According to r²SCAN, intermetallic U₂PdGa₃ (P6₃/mmc, hexagonal) has a critical strain at the ideal tensile strength of 12 % and a theoretical tensile strength along c of 11.89 GPa. According to r²SCAN, intermetallic Zr₈Ti (I4/mmm, tetragonal) has an intensity reflection coefficient at 450 nm of 53 %, an intensity reflection coefficient at 550 nm of 54 %, an intensity reflection coefficient at 633 nm of 60 % and an intensity reflection coefficient at 650 nm of 61 %. According to r2SCAN with HSE06 band edges, Ce on Lu's site in Lu2Sn2O7 (Fd-3m) (in the growth that favours it most) (remark: further charges may be stable) has a formation energy E_f of the defect with charge +1 for a Fermi level at the top of the valence band of -2.62 eV, a formation energy E_f of the defect with charge 0 for a Fermi level at the top of the valence band of 0.17 eV and a formation energy E_f of the defect with charge -2 for a Fermi level at the top of the valence band of 9.36 eV. According to r2SCAN with spin–orbit coupling, the indium aluminum nitride In₃AlN₄ (Cm, monoclinic) (remark: The undoped crystal's own electrons and holes change the coefficient by 10 μV/K or more up to 10¹⁹ per cm³ at 900 K, and the second set's often at heavier doping and lower temperature too. Those values, of which some even have their sign reversed, hang on the gap, and on giving electrons and holes the same relaxation time. r2SCAN usually makes a gap too narrow. HSE06 gives these bands a gap of 1.42 eV) has a thermopower of the undoped material at 600 K assuming DOS-proportional scattering of -584 uV/K and a thermopower of the undoped material at 900 K assuming DOS-proportional scattering of -370 uV/K. According to r2SCAN+U and HSE06, the yttrium copper iron oxide Y₂CuFeO₆ (P2₁/c, monoclinic) has a position of the strongest infrared absorption band of 345 1/cm, a band strength A of the most intense IR absorption of 1497 km/mol, a total infrared absorption intensity of 9862 km/mol and a highest polar longitudinal optical phonon frequency of 632 1/cm. At the r²SCAN level, intermetallic Ca₃PdZn₈ (R3̄m, rhombohedral) shows an absorption cross section per particle volume (C_abs/V) for a small sphere immersed in water, 400 to 700 nm of 23 μm²/μm³ and an absorption cross section per particle volume (C_abs/V) for a small sphere immersed in water, 700 to 1350 nm of 4.0 μm²/μm³. At the r²SCAN level, MgHgO2 (R-3m) shows a theoretical Kane energy EP of the lowest direct interband transition of 0.03 eV. At the SCAN+rVV10 level, the (101) facet of intermetallic Y₈Al (I4/mmm, tetragonal) (slab thickness = 8.7 Å) shows a D(E) averaged from about 0.2 eV below to about 0.2 eV above EF of 1.586 states/eV per atom. According to r2SCAN with spin–orbit coupling, Sn₂P₂O₇ (P1̄, triclinic) has a r2SCAN band gap with spin-orbit coupling of 3.08 eV. According to HSE, the cesium potassium copper bromide Cs₂KCu₂Br₆ (C2/m, monoclinic) has a theoretical VBM–CBM gap of 0.00 eV. According to r²SCAN, the calcium niobium oxide Ca₂Nb₂O₇ (Cmc2₁, orthorhombic) has an energy above the hull (EAH) of 22 meV per atom, a cohesion energy of 6.53 eV/atom and a volumetric mass density of 4.39 g/cm3. As measured, Ca2Nb2O7 (phase not stated) has a density of 4.39 g/cm³. At the r2SCAN+rVV10 level, SnNS (P2₁/c, monoclinic) shows an energy above the hull (EAH) of 65 meV per atom, a cohesion energy of 4.08 eV/atom, a volumetric mass density of 3.65 g/cm3 and a formation energy with SOC of -0.291 eV/atom. At the r2SCAN+U level, CuSO₄ (P1̄, triclinic) shows a formation enthalpy of -1.30 eV/atom. Measurements on CuSO4 (Pnma) find a formation enthalpy of -771.4 kJ/mol (298 K). According to r²SCAN, intermetallic Mg₄Au₅Bi (P4/mmm, tetragonal) has a plasma energy of 6.34 eV, a vF,rms of 10.1 ×10⁵ m/s, a resistivity–mean free path product (ρλ) of 13.1 ×10⁻¹⁶ Ω m², a smallest principal plasma frequency of 5.29 eV, an ωp,max of 6.81 eV and a ρλ along the most favorable axis of 11.3 ×10⁻¹⁶ Ω m². According to r²SCAN, intermetallic TiVFeRu (P4mm, tetragonal) has an electric field gradient (EFG) Vzz at titanium nuclei of 0.40 ×10²¹ V/m², a titanium electric field gradient (EFG) asymmetry parameter of 0.00, a magnitude of the Ti quadrupole coupling constant of 2.38 MHz, a highest nuclear quadrupole resonance frequency of titanium of 0.510 MHz, an electric field gradient (EFG) Vzz at vanadium nuclei of -0.03 ×10²¹ V/m² and an electric field gradient (EFG) Vzz at iron nuclei of 0.51 ×10²¹ V/m². At the rev-vdW-DF2 level, GeSc₄STe₆ (P3̄m1, trigonal) shows a cell volume per atom of 27.6 A^3/atom. According to r²SCAN, CsAuCdSe2 (Cmme) (-1.5% biaxial strain in the (001) plane) has a theoretical minimum direct energy gap of 2.475 eV. According to TASK, intermetallic MgPt₅Sn (P4/mmm, tetragonal) has a theoretical VBM–CBM gap of 0.00 eV. At the r²SCAN level, the (0001) facet of bismuth arsenide BiAs₃ (R3̄m, rhombohedral) (slab thickness = 7.3 Å) shows a surface ionization potential of 4.39 eV. At the r2SCAN+rVV10 level, C₁₆H₁₂CoN₂O₆ (P2₁/c, monoclinic) shows a number of 2p electrons per nitrogen atom in filled states of 3.5, a VBM-referenced center of mass of the occupied N 2p partial DOS of -3.85 eV, a number of 1s electrons per hydrogen atom in filled states of 0.6, a VBM-referenced center of mass of the occupied H 1s partial DOS of -7.00 eV, a number of 3d electrons per cobalt atom in filled states of 7.2 and a VBM-referenced center of mass of the occupied Co 3d partial DOS of -1.88 eV. At the r2SCAN+U level, the iron vanadium molybdenum oxide FeVMoO₇ (P1̄, triclinic) (remark: without scattering by spins) shows a κL along a at 300 K (BTE, r2SCAN+U) of 1.85 W/mK, a lattice thermal conductivity along the b axis at 300 K (BTE, r2SCAN+U) of 1.19 W/mK, a κph ∥ c (300 K, BTE, r2SCAN with Hubbard U) of 1.60 W/mK, a maximum directional κL at 300 K from the r2SCAN+U phonon Boltzmann transport equation of 2.00 W/mK and an orientation-averaged κph at 300 K with all elements monoisotopic (Boltzmann transport, r2SCAN with a Hubbard U correction) of 1.55 W/mK. According to PET-OMAD-S+D3(BJ) (machine-learned potential), the tungsten molybdenum sulfide WMoS₄ (P6̄m2, hexagonal) (uniaxial strain ε = -1% along [112̄0]) has a lowest optical phonon frequency at Γ (imaginary shown as negative) of 36.40 1/cm. According to r²SCAN, Y3Ga4 (Cmcm) has an intensity reflection coefficient at 450 nm of 44 %, an intensity reflection coefficient at 550 nm of 44 %, an intensity reflection coefficient at 633 nm of 46 % and an intensity reflection coefficient at 650 nm of 47 %. At the r2SCAN+rVV10 level, amorphous silicon magnesium aluminum oxide (Mg/(Si+Mg+Al) = 0.36, Al/(Si+Mg+Al) = 0.14) (remark: a learned potential made the glass) shows a gravimetric density of 2.691 g/cm3, an elastic modulus (E) of 94.7 GPa, an average number of nearest neighbors per cation of 4.33, a mean nearest-neighbour bond distance of 1.809 Å and a ΔEf of -3.01 eV/atom.